Calculated properties

r2SCAN+rVV10 predicts that monoclinic barium magnesium antimonide Ba2Mg2Sb3 [C2/m, #12] has a formation energy of -1.03 eV per atom. r2SCAN + spin-orbit coupling gives p-type conduction in normal spinel magnesium orthostannate a highest power factor over relaxation time (300 K) of 30 ×10¹⁰ W/(m K² s), a highest power factor over relaxation time (600 K) of 56 ×10¹⁰ W/(m K² s) and a highest power factor over relaxation time (900 K) of 69 ×10¹⁰ W/(m K² s). DFT-r2SCAN gives a random mixed crystal of Sr0.629Ba0.371O2 [I4/mmm, #139] a volume of 15.2 Å³ per atom. DFT-HSE06 gives neutral arsenic on the palladium site (12-fold site) in monoclinic InPd7Sb2As2 [C2/m, #12] (48-atom supercell, elemental reference states) (remark: doubtful: it includes the strain energy of another functional's geometry) a formation energy of 1.82 eV. r2SCAN + spin-orbit coupling predicts that trigonal chromium vanadium tungsten oxide CrVWO6 [P-31c, #163] has an orbital moments (spins along c, Cr) of -0.019 μB, an orbital moments (spins along c, V) of -0.040 μB, an orbital moments (spins along c, W) of -0.012 μB, an orbital moments (spins along [1 −1 0], Cr) of -0.023 μB and an orbital moments (spins along [1 −1 0], V) of -0.039 μB. r2SCAN+U predicts that tetragonal strontium manganese tin oxide Sr2MnSnO6 [P4/mmm, #123] has a sizes of spin moments (with spin-orbit coupling, Mn) of 2.57 μB. DFT-r2SCAN predicts that a (11-20) slab of hexagonal NdPO4 (neodymium orthophosphate) [P6222, #180] (terminated by a half-occupied layer of O, with a half-occupied layer of O, a half-occupied layer of Nd2P2, a half-occupied layer of O, 2 O, a half-occupied layer of O and NdP beneath) has an outer atoms move out from slab middle (O) of -0.09 Å. r2SCAN + spin-orbit coupling gives electrons in CaLa2B10O19 [C2] (remark: The electrons are so heavy that they may hop rather than move in bands, which the calculation assumes) a Seebeck coefficient at 900 K (doping 1e+18 per cm³) of -922 μV/K, a Seebeck coefficient at 900 K (doping 1e+19 per cm³) of -724 μV/K, a Seebeck coefficient at 900 K (doping 1e+20 per cm³) of -525 μV/K and a Seebeck coefficient at 900 K (doping 1e+21 per cm³) of -326 μV/K. r2SCAN+rVV10 gives monoclinic Fe-Co-Pd compound Fe2CoPd3 [P2/m, #10] a density of states within about 0.2 eV of the Fermi level of 0.590 states/eV per atom, a spin polarisation near the Fermi level of -59.82 % and a largest spin moment on one atom of 3.318 μB. DFT-HSE06 gives orthorhombic Al2O3 (aluminum oxide) [Cmc21, #36] a calculated least direct gap of 6.05 eV, a density of 2.57 g/cm³ and an energy above competing phases of 71 meV/atom. In the lab, Al2O3 (phase not stated) shows a density of 3.98 g/cm³. In the lab, Al2O3 (α, R-3c) shows a band gap of 8.7 eV (single crystal). DFT-r2SCAN gives Ag2CuSn [P4/mmm] (remark: metallic, and in good metals electrons carry most of the heat) a bulk over shear modulus of 3.72, a longitudinal sound speed of 3.73 km/s, a transverse sound speed of 1.66 km/s, a mean sound speed of 1.87 km/s, a Debye temperature of 216 K and a minimum lattice thermal conductivity of 0.59 W/(m K). DFT (LDA) gives B2 NiMn [Pm-3m] an orbital moment of the most magnetic element of 0.014 μB. DFT-r2SCAN gives CaCoS2O8 [C2/m] a lowest optical phonon at the zone centre (negative if imaginary) of -44.08 cm⁻¹. DFT-r2SCAN predicts that orthorhombic Ca-Ir-Cu compound Ca3IrCu [Pmmn, #59] has an interband ε2 (0.5 eV) of 52, an interband ε2 (0.75 eV) of 41, an interband ε2 (1 eV) of 29, an interband ε2 (1.25 eV) of 18, an interband ε2 (1.5 eV) of 14 and an interband ε2 (2 eV) of 12. r2SCAN with HSE06 band edges gives the HfSi2/Si(111) contact, with In segregation (remark: this method failed its lab check) an electron barrier of 0.48 eV and a hole barrier of 0.64 eV. DFT-r2SCAN predicts that hexagonal Ti-Al-Sn compound Ti6AlSn [P-6m2, #187] has a field gradient Vzz (Al) of -0.35 ×10²¹ V/m², a field gradient's asymmetry (Al) of 0.00, a quadrupole coupling size (Al) of 1.25 MHz, a highest NQR line (Al) of 0.375 MHz, a field gradient Vzz (Sn) of -1.33 ×10²¹ V/m² and a field gradient's asymmetry (Sn) of 0.00. DFT-r2SCAN gives orthorhombic V-Cu-Zn compound VCuZn [Cmme, #67] an elastic constant (C44) of 38.5 GPa, an elastic constant (C55) of 85.4 GPa and an elastic constant (C66) of 49.5 GPa. DFT-r2SCAN gives tetragonal ordered RuGa0.5Al0.5 [P4/mmm, #123] a field gradient Vzz (Ru) of -1.66 ×10²¹ V/m², a field gradient's asymmetry (Ru) of 0.72, a quadrupole coupling size (Ru) of 18.4 MHz, a highest NQR line (Ru) of 5.11 MHz, a field gradient Vzz (Ga) of 1.00 ×10²¹ V/m² and a field gradient's asymmetry (Ga) of 0.00. DFT-r2SCAN gives a neutral vanadium vacancy defect in tetragonal yttrium manganese vanadium silicide YMnVSi2 [I-4m2, #119] (supercell of 25 atoms) (remark: doubtful) a mean outward shift of the defect site's first shell of neighbours of -0.004 Å and a largest shift of a host atom of 0.111 Å. DFT-r2SCAN gives monoclinic Sr2Zn3P2O14Te2 [P21/c, #14] an elastic constant (C11) of 150 GPa, an elastic constant (C12) of 53.0 GPa, an elastic constant (C13) of 63.4 GPa, an elastic constant (C22) of 91.4 GPa, an elastic constant (C23) of 37.9 GPa and an elastic constant (C33) of 119 GPa. r2SCAN+rVV10 gives orthorhombic barium lanthanum copper sulfide BaLaCuS3 [Pnma, #62] (calculated at 300 K) a median free path (heat carriers) of 21 nm, a median speed (heat carriers) of 2.0 km/s and a median lifetime (heat carriers) of 11 ps. DFT-r2SCAN predicts that orthorhombic BaTiO3 (BTO) [C2221, #20] has a percent change of axes for 1 percent of volume (a) of 0.45, a percent change of axes for 1 percent of volume (b) of 0.26 and a percent change of axes for 1 percent of volume (c) of 0.29. DFT-PBEsol gives orthorhombic Zn3Ca2Se4Te [Imm2, #44] (remark: doubtful) a mean electronic relative permittivity of 6.217 and a long-wavelength refractive index (mean over directions) of 2.493. r2SCAN+rVV10 shifted to the HSE06 gap gives monoclinic strontium calcium sulfide Sr5CaS6 [C2/m, #12] a refractive index at long wavelengths of 2.08, an electronic permittivity of 4.35, a refractive index at 589 nm of 2.16, a birefringence at long wavelengths of 0.000, a birefringence at 589 nm of 0.000 and a Abbe number of 19. DFT-r2SCAN gives rhombohedral scandium iridium silicide ScIr3Si7 [R-3c, #167] a mean on site force constant (Sc) of 74 N/m, a mean on site force constant (Ir) of 312 N/m and a mean on site force constant (Si) of 185 N/m. PET-OMAD-S (machine-learned potential) gives ZrVMo [P3m1] a bulk modulus of 150 GPa. r2SCAN+SOC predicts that the tetragonal Ba-Ag-Al compound BaAg2Al2(100) surface [P4/nmm, #129] (film 6.9 angstroms in thickness) (remark: doubtful: it includes the strain energy of another functional's geometry) has a surface energy of 0.75 J/m². CAM-B3LYP predicts that Mo15Sn2Se19 [R-3c] (-3% biaxial strain in the (0001) plane, other dimensions held) has a calculated band gap of 2.39 eV. r2SCAN+U+rVV10 predicts that Ni(HSeO3)2·4H2O [C2/c] has a distance to the next valence band of its spin of 0.06 eV. DFT-HSE06 predicts that Ag3TaO4 [P4122] has a calculated band gap of 2.21 eV. r2SCAN + spin-orbit coupling predicts that conduction electrons in tetragonal Cu2WSe4 (copper tungsten selenide) [I-42m, #121] (remark: The undoped crystal's own electrons and holes change the coefficient by 10 μV/K or more up to 10¹⁸ per cm³ at 900 K, and the second set's often at heavier doping and lower temperature too. Those values hang on the gap, and on giving electrons and holes the same relaxation time. r2SCAN usually makes a gap too narrow. HSE06 gives these bands a gap of 1.89 eV) has a highest power factor over relaxation time (300 K) of 15 ×10¹⁰ W/(m K² s), a highest power factor over relaxation time (600 K) of 29 ×10¹⁰ W/(m K² s) and a highest power factor over relaxation time (900 K) of 32 ×10¹⁰ W/(m K² s). DFT-r2SCAN predicts that LaTiTaO6 [Pna21] has an electronic permittivity of 5.21, an ionic permittivity of 67.1, a refractive index of 2.28, a birefringence of 0.144, a reflectance below the gap of 0.153 and an electronic polarisability of 15.8 Å³ per formula unit.